When NiPbGe (space group Cmcm, no. 63) is calculated with DFT (r2SCAN), the volumetric mass density is 9.52 g/cm3, the energy above the convex hull of competing phases is 72 meV per atom, the cohesive energy of the solid is 3.88 eV atom⁻¹ and the N(EF) is 0.48 per eV per atom. We ran rVV10 on Sn₃S₂SeTe₃ (space group R3, no. 146) and found that its volumetric mass density is 5.652 g/cm3, its average nearest-neighbour interatomic distance is 2.811 Å, its length of lattice vector a is 6.920 Å, its cell parameter along the c axis is 18.75 Å and its mean bond length between the Sn site and its 6 nearest neighbours is 2.873 Å.